compound	symmetry	case	theory	remark	result
2H-MoSe$_{2}$	-	V$_{Se}$, optimal growth conditions for forming the defect	r2SCAN+rVV10 with HSE06 band edges	-	ΔE$_{f}$(q = 0) with the Fermi energy at the VBM 1.85 eV; ΔE$_{f}$(q = -1) with the Fermi energy at the VBM 2.79 eV; ΔE$_{f}$(q = -2) with the Fermi energy at the VBM 4.37 eV
PrHo$_{3}$S$_{6}$	P2$_{1}$/m	Ho$_{i}$, optimal growth conditions for forming the defect	r2SCAN with HSE06 band edges	further charges may be stable	ΔE$_{f}$(q = +3) with the Fermi energy at the VBM -2.78 eV